AgAuCuNbTe$_4$ (space group P222)
functional: PET-MAD-S 1.6 (machine-learned potential)
cell volume: 240.1 Å³
number of formula units Z: 1
volume per atom: 30.01 Å³

Sr$_3$Pt$_4$As$_4$ (space group Immm)
functional: DFT-r2SCAN
cell volume (Z = 2): 478.5 Å³

γ′-tetracobalt nitride
functional: DFT-r2SCAN
cell volume (5 atoms): 50.85 Å³

delafossite ScCuO2 (space group R-3m)
functional: DFT-HSE06
cell volume (hexagonal axes, Z = 3): 154.5 Å³